Calculated properties

NiCo2Fe2Ir (#4) (2/2 superlattice) was studied in LDA, where its net magnetization equals 1.2 μB/atom. Within r2SCAN+U, LiCr3O8 (C2/m) is found to have a me*[010] of 2.9 m_e, an effective mass mn* for electrons 16° away from [101] of 4.3 m_e and an effective mass of electrons in the [10−1] direction of 11 m_e. SnGaRh4Sc2 (#166) was studied in r2SCAN, where its formation energy from the elements equals -1.0 eV atom⁻¹. TiVO4 (I-4m2) (-0.75% biaxial strain in the (001) plane) was studied in r2SCAN, where its average DOS within approximately ±0.2 eV of the Fermi level equals 0.535 states/eV per atom, its electron spin polarization in an energy window around EF equals 99.98 %, its maximum atom-resolved spin moment equals 1.048 μ_B, its strain energy equals 1.278 meV/atom and its mean in-plane stress (negative in compression) equals -2.260 GPa. Zr3Pd4Bi2Sb2 (I-42m) was studied in r2SCAN + spin-orbit coupling (remark: The undoped crystal's own electrons and holes change the coefficient by 10 μV/K or more up to 10¹⁸ per cm³ at 600 K and up to 10¹⁹ at 900 K, and the second set's often at heavier doping and lower temperature too. Those values, of which some even have their sign reversed, hang on the gap, and on giving electrons and holes the same relaxation time. HSE06 gives these bands a gap of 0.78 eV), where its intrinsic Seebeck coefficient at 600 K equals -70 μV/K and its intrinsic Seebeck coefficient at 900 K equals -90 μV/K. ZnCdMg2Te4 (#38) was studied in r2SCAN+D3(BJ), where its lowest Γ-point phonon frequency excluding acoustic modes (imaginary reported as negative) equals 30.34 cm-1, its relative permittivity εr (electronic contribution, averaged over directions) equals 6.175 and its static refractive index n(0) averaged over directions equals 2.485. Within r2SCAN, GaY2Se (#63) is found to have a (ρλ)_max (worst transport axis) of 41.6 ×10⁻¹⁶ Ω m². Carbon replacing nitrogen in ordered In0.25Al0.75N (#8) (2a site at (0.69, 0, 0.69)) was studied in r2SCAN with HSE06 band edges, where its E(1+/0) - E_VBM equals 0.49 eV, its E_CBM - E(1+/0) equals 3.01 eV, its E(0/1-) - E_VBM equals 1.25 eV and its E_CBM - E(0/1-) equals 2.26 eV. Pd2SrP2 (#123) was studied in r2SCAN, where its formation energy from the elements equals -0.9 eV atom⁻¹. Within r2SCAN, Zn2Rh3Sc (#164) is found to have a Sc 3d electron count per atom (filled states) of 1.9, an occupied Sc 3d band center relative to the Fermi level of -2.62 eV, a Rh 4d electron count per atom (filled states) of 8.6, an occupied Rh 4d band center relative to the Fermi level of -2.18 eV, a Zn 3d electron count per atom (filled states) of 10 and an occupied Zn 3d band center relative to the Fermi level of -6.82 eV. ordered Zn2Ga0.5Al2.5 (#12) was studied in r2SCAN, where its (ρλ)_max (worst transport axis) equals 7.69 ×10⁻¹⁶ Ω m². melt-quenched amorphous (SiO2)0.762(CaO)0.18(Y2O3)0.058 was studied in r2SCAN+rVV10 (remark: a learned potential made the glass), where its mass density equals 2.77 g/cm^3. Within r2SCAN+rVV10 with HSE06 band edges, a film of PbTi3O7 (100) [P21/m] on Si3N4 (10-10) [P31c] is found to have a valence-band offset (PbTi3O7 minus Si3N4) of -0.853 eV and a conduction-band offset (PbTi3O7 minus Si3N4) of -3.71 eV. A free-standing 2D crystal of ScSiSe3 (#148) (layer count 2) was studied in MACE-MPA-0+D3(BJ) (machine-learned potential), where its cleavage energy equals 0.4 J m⁻². Within r2SCAN, As substituting for S (site 4 of 7) in In8SeS7 (Pm) (1 in 14) is found to have a ΔE_sub of 2.1 eV. Within r2SCAN, U2N2S (P-3m1) is found to have a magnitude of CQ(S) of 1.48 MHz and a highest zero-field quadrupole resonance frequency of the S nuclei of 0.740 MHz. Mo2Ca3Si3O12 (#230) was studied in HSE06, where its highest Mo on-site moment magnitude within atom-centered spheres equals 1.75 μ_B. Within r2SCAN+U, Bi2MoSbO8 (Cmmm) is found to have a net magnetization of 0.0 μB/atom. Within r2SCAN+rVV10, Ag3AlP2 (P21) is found to have a ρ of 6.11 g/cm^3, an energy relative to the most stable decomposition products of 74 meV/atom, a cohesive energy per atom of 3.57 eV atom⁻¹ and a total density of states (TDOS) at EF of 0.13 per eV per atom. Within r2SCAN+rVV10, BiAlO3 (11-20) [R3c] grown on Ga2AsP (112) [P-4m2] [zincblende (110)] is found to have a shortest interatomic distance across the interface of 1.89 Å. Within r2SCAN, VScC2 (#194) is found to have a magnitude of CQ(V) of 6.14 MHz, a highest zero-field quadrupole resonance frequency of the V nuclei of 1.32 MHz, a principal component of the electric field gradient at the carbon site of 2.00 ×10²¹ V/m² and a C-site field-gradient asymmetry parameter of 0.00. TaWCo6 (Pmm2) (+2% biaxial strain in the (001) plane) was studied in PBEsol, where its longest W bond length in the first coordination shell equals 2.595 Å and its lattice strain Δd/d0 of the (001) planes equals -1.597 %. Within HSE06 + spin-orbit coupling, electrons as charge carriers in Al2MgTe4 (#82) is found to have a maximum PF/τ at room temperature of 15 ×10¹⁰ W/(m K² s), a maximum PF/τ at 600 K of 48 ×10¹⁰ W/(m K² s) and a maximum PF/τ at 900 K of 85 ×10¹⁰ W/(m K² s). Ir3Pu5 (#140) was studied in r2SCAN, where its ε2^inter(3 eV) equals 19 and its ε2^inter(5 eV) equals 11.